Calculated properties

Mn2As (space group P4/nmm) by PBEsol (remark: other calculations of this phase find no net moment) -> magnetic moment 4.86 μB/formula unit
Pd-In compound Pd<sub>2</sub>In (space group Pnma, orthorhombic) by PBEsol -> magnetic moment 0.00 μB/formula unit
lutetium tin oxide (Lu<sub>2</sub>SnO<sub>4</sub>) (space group P-1, triclinic) by r2SCAN+rVV10 -> magnetic moment per formula unit 0.00 μB
Ti-Mo-Cu compound Ti<sub>2</sub>MoCu (space group Fm-3m, cubic) by r2SCAN -> magnetic moment 0.00 μB per formula unit
lead manganese oxide (Pb<sub>2</sub>Mn<sub>3</sub>O<sub>8</sub>) (space group C2/m, monoclinic) by r2SCAN+U -> total spin moment per formula unit 9.00 μB
europium telluride (EuTe) (space group Fm-3m, cubic) by LDA -> total magnetic moment 6.94 μB/formula unit
actinium platinum silicide (AcPtSi) (space group I4<sub>1</sub>md, tetragonal) by r2SCAN -> total spin moment 0.00 μB per formula unit
Te4I4Br4 (space group I-4) by r2SCAN+D4 -> magnetic moment 0.00 μB/formula unit
Mn-Pd-Co compound Mn<sub>2</sub>PdCo (space group Pmmm, orthorhombic) by PBE (remark: not the ground state) -> total spin moment 6.14 μB/formula unit
bismuth selenide (BiSe) (space group Pnnm, orthorhombic) by r2SCAN+rVV10 -> total magnetic moment 0.00 μB per formula unit
A15 Nb<sub>3</sub>Pb by HSEsol -> magnetic moment per formula unit 0.70 μB
potassium fluoride (K<sub>35</sub>F<sub>39</sub>) (space group I4/mmm, tetragonal) by r2SCAN+rVV10 -> magnetic moment per formula unit 0.00 μB
zinc tin phosphide (ZnSnP<sub>2</sub>) (space group P-3m1, trigonal) by r2SCAN+rVV10 -> net magnetic moment 0.00 μB per formula unit
Ta9WGa6C2 (space group P312) by r2SCAN -> total magnetic moment 0.00 μB per formula unit
KNaCaSiS<sub>4</sub> (space group P2<sub>1</sub>2<sub>1</sub>2, orthorhombic) by HSE06 -> total magnetic moment 0.00 μB/formula unit
cesium magnesium iodide (Cs<sub>4</sub>MgI<sub>6</sub>) (space group Im-3m, cubic) by r2SCAN+rVV10 -> net moment per formula unit 0.00 μB